First-principles data

formula	space group	functional	remark	result
MgSe2	I4/mcm, No. 140	SOGGA11	-	unit cell volume 241.6 Å³; number of formula units Z 4; volume per atom 20.13 Å³
CuCd2ScTe4	Fmm2	DFT (PBEsol)	-	cell volume (Z = 4) 1016 Å³
Mn2PtCu8	C2/m, No. 12	PET-OMat-S (machine-learned potential)	not the ground state	conventional cell volume 278.3 Å³; number of atoms in the cell 22; volume per atom 12.65 Å³
InScO3	R32, No. 155	SevenNet-l3i5 (machine-learned potential)	-	volume of the conventional unit cell (hexagonal axes) 378.8 Å³; number of formula units Z 6